We ran r2SCAN+rVV10 and r2SCAN on monoclinic C6H3KN2O4 (Cc, No. 9) and found that its frequency of the strongest IR mode is 354 cm^-1, its IR intensity of the most intense mode is 2618 km/mol, its IR intensity summed over all modes is 15299 km/mol and its highest infrared-active longitudinal optical mode frequency is 3210 cm^-1. We ran DFT-r2SCAN on GdCuO3 (Pnma) and found that its Gd root mean square displacement (1D RMSD) at 298 K is 0.068 Å, its Cu root mean square displacement (1D RMSD) at 298 K is 0.070 Å and its O root mean square displacement (1D RMSD) at 298 K is 0.079 Å. When tetragonal TaGa2Al (I4/mmm, No. 139) is calculated with DFT-r2SCAN, the wavelength of the dip in reflectivity is 530 nm and the reflectance at the dip minimum is 49 %. When rhombohedral LaRh2Pt (R-3m, No. 166) is calculated with DFT-r2SCAN, the ⟨q_Bader⟩(La) is 1.53 e, the ⟨q_Bader⟩(Rh) is -0.41 e and the ⟨q_Bader⟩(Pt) is -0.71 e. When tetragonal ordered LaPd2Sb1.5As0.5 (P-4m2, No. 115) is calculated with DFT-r2SCAN, the reflectivity (450 nm) is 46 %, the reflectivity (550 nm) is 47 %, the reflectivity (633 nm) is 47 % and the reflectivity (650 nm) is 46 %. We ran r2SCAN+rVV10 on SrMg2Bi2 (P-3m1) (at 600 K) and found that its phonon thermal conductivity in the a direction inside one 100 nm grain is 2.0 W/(m K), its b-axis lattice thermal conductivity of a single 100 nm grain is 2.0 W/(m K) and its grain-interior phonon thermal conductivity parallel to c at 100 nm grain size is 1.8 W/(m K). When cubic aluminum monophosphide (+3.6% [111] uniaxial strain) is calculated with LC-ωPBE, the calculated minimum direct band gap is 8.525 eV. In the lab, unstrained AlP (zincblende, F-43m) shows a smallest direct gap of 3.62 eV (298 K). We ran DFT-r2SCAN on monoclinic WMo2Al8 (C2/m, No. 12) and found that its C11 is 325 GPa, its C12 is 91.0 GPa, its C13 is 61.2 GPa, its C22 is 275 GPa, its C23 is 114 GPa and its C33 is 282 GPa.